Formula	Symmetry	System	Theory	Result
hexagonal WN(10-10) with a cubic LaSe(100) overlayer	-	-	r2SCAN+rVV10	work of separation 2.13 J/m2; d_min (film–substrate) 2.39 Å; contact potential difference (CPD) -2.74 eV
Pr5Si2O8(SeO3)3F	P-1, no. 2	F self-interstitial, defect formation energy minimized over growth conditions	r2SCAN with HSE06 band edges	formation energy in the 0 charge state with the Fermi level at the valence band maximum 2.34 eV; formation energy in the -1 charge state with the Fermi level at the valence band maximum 3.45 eV